Calculated properties

Within r²SCAN+rVV10, monoclinic SrSn3S4 (strontium tin sulfide) (space group No. 6) is found to have a unit cell volume (8 atoms) of 196.4 Å³. Within PBE+D3, lacunar spinel GaV4Se8 (space group F-43m) is found to have a unit cell volume (Z = 4) of 1019 Å³. Ba4SbAsBr2 (space group I-4m2) was studied in LDA, where its unit cell volume equals 594.8 Å³ and its number of atoms in the cell equals 16. trigonal CdHgBe2Se4 (cadmium mercury beryllium selenide) (space group No. 156) was studied in PET-OMat-S (machine-learned potential), where its unit cell volume equals 187.0 Å³ and its number of formula units Z equals 1. monoclinic GeO6Si2 (space group No. 5) was studied in rigid-ion Morse (force field), where its unit cell volume (18 atoms) equals 247.3 Å³. ScFe4Be8 (space group I4/mmm) was studied in r2SCAN, where its unit cell volume (26 atoms) equals 274.0 Å³. trigonal RaAcAu3Pb intermetallic (space group No. 156) was studied in r2SCAN, where its unit cell volume equals 181.7 Å³ and its number of formula units Z equals 1. Pt2Mo-type MoNi2 (space group No. 71) was studied in OFR2, where its unit cell volume (Z = 2) equals 71.52 Å³. monoclinic Ca4Ga2SnN6 (calcium gallium tin nitride) (space group No. 12) was studied in r2SCAN, where its unit cell volume (26 atoms) equals 364.3 Å³. Within r²SCAN+rVV10, monoclinic Ba2SrNpS6 (barium strontium neptunium sulfide) (space group No. 14) is found to have a unit cell volume of 567.4 Å³ and a number of formula units Z of 2. orthorhombic ordered Sc0.2Al0.8N (space group No. 71) was studied in PET-OMat-S (machine-learned potential), where its unit cell volume (20 atoms) equals 182.1 Å³. Within PBEsol, orthorhombic LaAlS2 (lanthanum aluminum sulfide) (space group No. 31) is found to have a unit cell volume (8 atoms) of 165.3 Å³. Within r2SCAN, hexagonal ScNi2Cu3 intermetallic (space group No. 191) is found to have a unit cell volume of 78.60 Å³, a number of formula units Z of 1 and a volume per atom of 13.10 Å³. Within LDA, orthorhombic CH4N2O (space group No. 62) is found to have a unit cell volume of 235.8 Å³ and a number of formula units Z of 4. Within r²SCAN+rVV10, KLa3SnTe3 (space group P21/m) is found to have a unit cell volume of 587.5 Å³ and a number of atoms in the cell of 16. Within HSE06+D3(BJ), monoclinic Ga2In2SSe3 (space group No. 6) is found to have a unit cell volume (8 atoms) of 199.8 Å³.